First-principles data

SnSi7 [Cmm2] by PET-MAD-S 1.6 (machine-learned potential) -> unit cell volume 368.3 Å³, number of atoms in the cell 16
Ta [Im-3m] by HSE06+D3 -> volume of the conventional unit cell (2 atoms) 34.50 Å³, volume per atom 17.25 Å³
Mo2Rh12SnGe [I4/mmm] by PET-MAD-S 1.6 (machine-learned potential) -> cell volume 454.6 Å³, number of atoms in the cell 32
Sr4TeSe3 [I4/mmm] by HSE06 -> unit-cell volume 1042 Å³, number of formula units Z 4
C<sub>3</sub>FN [P2<sub>1</sub>/m] by HSE06+D3 (remark: doubtful: two programs disagree under rVV10) -> volume of the unit cell 163.4 Å³, number of atoms in the cell 10
Al<sub>3</sub>NP<sub>2</sub> [P3m1] by MACE-MPA-0 (machine-learned potential) -> unit cell volume 103.0 Å³, number of formula units Z 1
Cu3CoNi2P3 [Amm2] by vdW-DF-C09 -> volume of the conventional unit cell 209.5 Å³, number of formula units Z 2, volume per atom 11.64 Å³
ordered Cs<sub>3</sub>PSe<sub>2.5</sub>S<sub>0.5</sub> [Cm] by r2SCAN -> cell volume 1048 Å³, number of atoms in the cell 28, volume per atom 37.42 Å³
FeCo5 [Cm] by MACE-MPA-0 (machine-learned potential) -> volume of the conventional unit cell (Z = 2) 133.2 Å³
AlRhTa<sub>4</sub> [I422] by MACE-MPA-0 (machine-learned potential) -> unit cell volume (12 atoms) 207.6 Å³
AgSnBi [P-43m] by PET-OMat-S (machine-learned potential) -> unit cell volume 335.9 Å³, number of formula units Z 4
ZnY<sub>4</sub>Si<sub>3</sub> [P4/mmm] by PBEsol -> cell volume V 167.6 Å³, number of atoms in the cell 8, volume per atom 20.95 Å³
PbGeSi<sub>14</sub> [P-42m] by GFN1-xTB (tight binding) -> cell volume V 370.0 Å³, number of formula units Z 1
PbAu<sub>2</sub>P<sub>2</sub> [Cmcm] by r2SCAN -> cell volume V 423.2 Å³, number of atoms in the cell 20
EuGe2-type barium silicide by r2SCAN -> unit cell volume (Z = 1) 76.52 Å³, volume per atom 25.51 Å³
chalcopyrite silver aluminium diselenide [I-42d] by PET-OMAD-S (machine-learned potential) -> unit-cell volume (Z = 4) 385.2 Å³
ScYSrO<sub>4</sub> [Pnma] by r2SCAN -> unit cell volume 381.4 Å³, number of atoms in the cell 28
GaWTi<sub>2</sub> [Fm-3m] by r2SCAN -> cell volume V (Z = 4) 250.1 Å³
GaNiKF<sub>6</sub> [P312] by r2SCAN -> unit-cell volume (9 atoms) 133.6 Å³
hexagonal-diamond germanium by PBEsol -> volume of the conventional unit cell (4 atoms) 91.16 Å³
PbSn<sub>2</sub>Ti<sub>3</sub>Zr<sub>3</sub> [P-62m] by HSE06 -> unit cell volume 187.6 Å³, number of atoms in the cell 9
Cs<sub>3</sub>NO<sub>3</sub>I<sub>2</sub> [P2<sub>1</sub>/m] by r2SCAN+rVV10 -> volume of the conventional unit cell 554.6 Å³, number of atoms in the cell 18, volume per atom 30.81 Å³
α-MnTe<sub>2</sub>O<sub>5</sub> by r2SCAN+U -> cell volume 1007 Å³, number of formula units Z 8, volume per atom 15.74 Å³
LiPtCuSi [F-43m] by r2SCAN -> conventional cell volume 204.0 Å³, number of formula units Z 4, volume per atom 12.75 Å³